Calculated properties

1. NiPS₃ (#12), T/K = 600: r²SCAN+rVV10 lattice thermal conductivity within one 100 nm grain (a) 4.6 W/(m K), lattice thermal conductivity within one 100 nm grain (b) 4.4 W/(m K), lattice thermal conductivity within one 100 nm grain (c) 1.0 W/(m K)